First-principles data

Formula; Symmetry; Functional; Density [g/cm³]; Energy above competing phases [meV/atom]
CaV2O6; C2/c; r2SCAN+U; 2.64; 16